First-principles data

Formula & Space group & Case & Theory & Result \\
\hline
ZnSe & R3m & electrons & HSE06 + SOC & S (900 K, doping 1e+18 cm⁻³) -386 uV/K; S (900 K, doping 1e+19 cm⁻³) -198 uV/K; S (900 K, doping 1e+20 cm⁻³) -67 uV/K \\
Pb$_{2}$HfTiO$_{6}$ & Cm & - & MACE-MPA-0 (machine-learned potential) & E$_{form}$ -2.51 eV/atom \\
TlCdCoCl5 & C2/c & - & r²SCAN+U+rVV10 & theoretical bandgap 3.19 eV \\
CuBSeS & Cc & conduction electrons & r²SCAN + SOC & S (600 K, doping 1e+18 cm⁻³) -493 uV/K; S (600 K, doping 1e+19 cm⁻³) -299 uV/K; S (600 K, doping 1e+20 cm⁻³) -141 uV/K; S (600 K, doping 1e+21 cm⁻³) -75 uV/K \\